Formula	Space group	Theory	Result
TbCrO4	I41/amd	r2SCAN meta-GGA	volume of the conventional unit cell 318.2 Å³; number of formula units Z 4; volume per atom 13.26 Å³
Zn$_4$SiTe$_6$	P2$_1$, monoclinic	r²SCAN+rVV10	unit cell volume 640.9 Å³; number of atoms in the cell 22; volume per atom 29.13 Å³
ZrTi2NbN4	P4mm	revPBE	unit cell volume (8 atoms) 86.28 Å³
ZrSi$_6$C$_3$Ge$_4$	Imm2, orthorhombic	GGA-PBEsol	unit-cell volume (Z = 2) 459.3 Å³
Sr$_2$AsCl	R$\bar{3}$m, rhombohedral	PET-OMat-S (machine-learned potential)	unit cell volume (hexagonal axes, 12 atoms) 384.6 Å³
Sn$_2$SSe	Pmm2, orthorhombic	r²SCAN+rVV10	unit cell volume 103.2 Å³; number of formula units Z 1; volume per atom 25.80 Å³
TiVCN	R3m, rhombohedral	SevenNet-0 (machine-learned potential)	unit cell volume (hexagonal axes) 112.9 Å³; number of formula units Z 3
SnPbSi$_6$	P$\bar{4}$2m, tetragonal	GGA-PBE	unit-cell volume 194.8 Å³; number of formula units Z 1